DFT results

When Tm3Pt4 in R-3, #148 is calculated with DFT-r2SCAN, the shear modulus is 34.4 GPa, the Young's modulus E is 94.9 GPa, the Poisson ratio is 0.38, the ρ is 15.7 g/cm^3, the bulk modulus B is 132 GPa and the A^U is 0.42. We ran dielectric-dependent PBE0 on amorphous Ga0.6Ti0.4O1.7 on GaN (remark: a learned potential made the glass) and found that its theoretical insulator band gap is 5.565 eV. When the B–Mg complex (B_{Ga}–Mg_{Ga}) in ZB GaAs is calculated with DFT-HSE06, the pairing energy for Fermi energy at the valence band edge (energy cost of separating the pair) is 0.06 eV, the pairing energy for Fermi energy at mid-gap (energy cost of separating the pair) is 0.06 eV, the pairing energy for Fermi energy at the conduction band edge (energy cost of separating the pair) is 0.06 eV and the pairing energy for neutral pair from neutral constituents (energy cost of separating the pair) is 0.06 eV. When RbInBr2 in P4/mmm, #123 is calculated with r2SCAN+rVV10, the hull distance is 51 meV atom⁻¹, the E_coh is 2.93 eV atom⁻¹ and the ρ is 4.00 g/cm^3.